DFT results

crystal  symmetry  method  net magnetic moment [μB per formula unit]
Sr₄AlTaO₈  Cmmm, #65  r2SCAN  0.00